First-principles data

| formula | space group | method | result |
|---|---|---|---|
| Ba$_{3}$Hf$_{2}$TaNbO$_{12}$ | No. 8 | HSE | cell volume V (Z = 2) 552.1 Å³; volume per atom 14.53 Å³ |
| C$_{16}$H$_{15}$N$_{3}$ | No. 2 | r2SCAN+D4 | unit-cell volume (68 atoms) 606.6 Å³; volume per atom 8.920 Å³ |